DFT results

formula & space group & functional & remark & net magnetic moment [μB per formula unit] \\
\hline
TiMoPt₄Ag₂ & P4̄m2 & r²SCAN & another spin order may be lower & 4.02 \\
In₂SeS & P3m1 & optB86b-vdW & - & 0.00 \\